First-principles data

DFT (PBEsol) run on cubic Y4ZnP4O (space group No. 215) finished: volume of the unit cell (10 atoms) = 199.7 Å³
r2SCAN meta-GGA run on ScAl (space group Cmcm) finished: cell volume = 160.9 Å³, number of atoms in the cell = 8, volume per atom = 20.11 Å³
PET-OMAD-S (machine-learned potential) run on orthorhombic Ge3TiO8 (space group No. 47) finished: volume of the unit cell (12 atoms) = 116.0 Å³
HSE06 hybrid DFT run on cubic Hg3PtSn8 (space group No. 221) finished: unit cell volume = 329.3 Å³, number of atoms in the cell = 12, volume per atom = 27.44 Å³
r2SCAN meta-GGA run on monoclinic Ru2Si (space group No. 8) finished: unit cell volume = 158.8 Å³, number of formula units Z = 4, volume per atom = 13.23 Å³
PET-MAD-S 1.6 (machine-learned potential) run on orthorhombic B3NP2 (space group No. 44) finished: unit cell volume = 115.7 Å³, number of atoms in the cell = 12, volume per atom = 9.639 Å³
rev-vdW-DF2 run on rhombohedral GePb4C5 (space group No. 160) finished: cell volume (hexagonal axes) = 601.3 Å³, number of atoms in the cell = 30, volume per atom = 20.04 Å³
r2SCAN meta-GGA run on Al4AsBi3 (space group R3m) finished: unit cell volume (hexagonal axes, 24 atoms) = 713.8 Å³, volume per atom = 29.74 Å³
rev-vdW-DF2 run on WMoTe4 (space group P-6m2) finished: conventional cell volume = 152.5 Å³, number of formula units Z = 1
r2SCAN meta-GGA run on tetragonal Cd4CI4 (space group No. 139) finished: volume of the unit cell = 474.6 Å³, number of formula units Z = 2, volume per atom = 26.37 Å³
N12 run on MgCd3SeTe3 (space group R3m) finished: unit-cell volume (hexagonal axes) = 778.3 Å³, number of formula units Z = 3, volume per atom = 32.43 Å³
DFT (PBEsol) run on tetragonal ZrSiSe (space group No. 129) finished: conventional cell volume (6 atoms) = 107.9 Å³, volume per atom = 17.98 Å³
r2SCAN meta-GGA run on monoclinic Tl2Sb2O(PO4)2 (space group No. 15) finished: unit cell volume = 1102 Å³, number of formula units Z = 4
DFT (PBEsol) run on TaGa2Al3 (space group P-4m2) finished: conventional cell volume = 99.60 Å³, number of formula units Z = 1
r2SCAN meta-GGA run on Rb2Zn3Sn2S8 (space group C2) finished: cell volume V = 726.6 Å³, number of atoms in the cell = 30, volume per atom = 24.22 Å³
DFT (PBEsol) run on hexagonal CaCdOS (space group No. 186) finished: conventional cell volume = 153.5 Å³, number of atoms in the cell = 8